Compound; Space group; Method; Result
Y2ScSe4; #74; r2SCAN+rVV10; "modulus of rigidity 42.1 GPa; modulus of elasticity 103 GPa; transverse contraction ratio 0.22; crystal density 5.12 g cm⁻³; bulk modulus −V(∂P/∂V) 61.7 GPa; A^U 0.45"
CuGaAlPN4; I-4; DFT-r2SCAN; "modulus of rigidity 112 GPa; modulus of elasticity 286 GPa"
CuZn2AlSe4; #121; DFT-r2SCAN; "modulus of rigidity 30.8 GPa; modulus of elasticity 80.3 GPa; transverse contraction ratio 0.30; crystal density 5.03 g cm⁻³; bulk modulus −V(∂P/∂V) 68.3 GPa; A^U 0.80"
C4H10Hg2O6P2; #14; r2SCAN+rVV10; "modulus of rigidity 8.0 GPa; modulus of elasticity 22.1 GPa; transverse contraction ratio 0.39; crystal density 4.16 g cm⁻³; bulk modulus −V(∂P/∂V) 29.2 GPa; A^U 20"
Ti5WAl2; #139; DFT-r2SCAN; "modulus of rigidity 68.8 GPa; modulus of elasticity 176 GPa; transverse contraction ratio 0.28; crystal density 6.02 g cm⁻³; bulk modulus −V(∂P/∂V) 134 GPa; A^U 0.37"
C9H10NO9Sm; #2; r2SCAN+rVV10; "modulus of rigidity 11.4 GPa; modulus of elasticity 28.2 GPa; transverse contraction ratio 0.24; crystal density 2.35 g cm⁻³; bulk modulus −V(∂P/∂V) 14.8 GPa; A^U 4.3"
ScRu3B4; #63; DFT-r2SCAN; "modulus of rigidity 166 GPa; modulus of elasticity 414 GPa; transverse contraction ratio 0.25; crystal density 7.76 g cm⁻³; bulk modulus −V(∂P/∂V) 274 GPa; A^U 0.13"
LaRh2GeSi; #107; DFT-r2SCAN; "modulus of rigidity 76.9 GPa; modulus of elasticity 192 GPa; transverse contraction ratio 0.25; crystal density 8.15 g cm⁻³; bulk modulus −V(∂P/∂V) 124 GPa; A^U 0.56"